First-principles data

Calculations on YIrPtGe2 (space group P4/nmm) with r2SCAN meta-GGA yield a n(Y 4d) per atom summed over filled states of 2.0, a mean energy of the filled yttrium 4d states measured from the Fermi level of -2.94 eV, a n(Ir 5d) per atom summed over filled states of 8.1, a mean energy of the filled iridium 5d states measured from the Fermi level of -3.30 eV, a n(Pt 5d) per atom summed over filled states of 9.0 and a mean energy of the filled platinum 5d states measured from the Fermi level of -4.29 eV. With r2SCAN meta-GGA, we obtain for HfNiRhZn (space group I-4m2) a mean atoms-in-molecules (AIM) charge on Hf of 1.64 e, a mean atoms-in-molecules (AIM) charge on Ni of -0.56 e, a mean atoms-in-molecules (AIM) charge on Rh of -1.15 e and a mean atoms-in-molecules (AIM) charge on Zn of 0.07 e. Calculations on cubic GaNiZrLi (space group F-43m) with r2SCAN meta-GGA yield a formation enthalpy of -0.5 eV/atom. With PBEsol+DMFT at 600 K with a fixed double counting, we obtain for Cu9Co8Se16 (space group I-42m) (double counting: fixed, bands: pbesol, kelvin: 600) a share of the density of states projected onto magnetic ions at the poorer gap edge in dynamical mean-field theory (0 if there is no gap or a wide band sets it) of 0.00 %. Calculations on the point defect F_O in monoclinic silver zinc phosphate (space group P2₁/c) (4e site, x = 0.07, y = 0.12, z = 0.19, in the growth limit that most favours the defect) with r2SCAN with HSE06 band edges yield an energy of formation for net charge +1 with the electron chemical potential at the VBM of -0.37 eV and an energy of formation for net charge -1 with the electron chemical potential at the VBM of 5.39 eV. Calculations on Hf2Co (space group I4/mcm) with HSE06 hybrid DFT yield a frequency of the lowest Γ-point optical mode (negative values denote imaginary frequencies) of 72.01 cm⁻¹. Calculations on monoclinic BiY₆P₂Te₃ (space group C2/m) with r2SCAN+rVV10 yield an ε2^inter(3 eV) of 7.6 and an ε2^inter(5 eV) of 9.9. With r2SCAN meta-GGA, we obtain for monoclinic ordered Sr₀.₅Ca₀.₅YAu₂Zn₂ (space group C2/m) ((001) plane strained biaxially by +2.4%, remaining dimensions unchanged) (remark: doubtful: the average over energy may be far from the value at the Fermi level itself, and can even change the other way) a near-Fermi-level density of states (DOS, window half-width ≈ 0.4 eV) of 0.594 states/eV per atom. With HSE06 hybrid DFT, we obtain for rhombohedral CrCo₃O₆ (space group R3) (temperature: 300) (remark: without scattering by spins) a κL along the highest-κL direction (BTE, HSE06, 300 K) of 80.56 W/(m·K), an average isotopically pure lattice thermal conductivity at 300 K (BTE, HSE06) of 73.81 W/(m·K), a lattice thermal conductivity κa at 300 K (Boltzmann transport, HSE06 hybrid functional) of 69.81 W/(m·K), a κL along b at 300 K (BTE, HSE06) of 69.81 W/(m·K) and a c-axis lattice thermal conductivity at 300 K from the Boltzmann transport equation with HSE06 of 80.56 W/(m·K). Calculations on Zn2InVO6 (space group C2/c) with r2SCAN meta-GGA yield an In quadrupolar coupling constant CQ (absolute value) of 489 MHz, a highest nuclear quadrupole resonance frequency of indium of 78.1 MHz, an EFG Vzz (V) of 3.80 ×10²¹ V/m², an EFG asymmetry parameter η at the V site of 0.00, a V quadrupolar coupling constant CQ (absolute value) of 4.78 MHz and a highest nuclear quadrupole resonance frequency of vanadium of 1.02 MHz. With r2SCAN meta-GGA, we obtain for cubic Cr₄AlSe₈ (space group F-43m) (remark: without LO-TO splitting) a highest-frequency Γ mode without LO–TO splitting of 339 cm⁻¹. Calculations on monoclinic FrBr₄ (space group P2₁/c) with r2SCAN+rVV10 yield a mean atoms-in-molecules (AIM) charge on Fr of 0.86 e and a mean atoms-in-molecules (AIM) charge on Br of -0.22 e.